Simulation summary

At the r²SCAN+rVV10, for the best-conducting or the mean polarisation level, Nb5Sr2O9 [P4/mmm] (remark: above a zero of ε1 at 0.90 eV that is too damped to count) shows a lowest plasmon energy (best-conducting or mean polarization) of 13.41 eV.
At the r²SCAN, for the best-conducting or the mean polarisation level, Rh6HoGe4 [P-6m2] (remark: above a zero of ε1 at 0.60 eV that is too damped to count) shows a lowest plasmon energy (best-conducting or mean polarization) of 20.01 eV.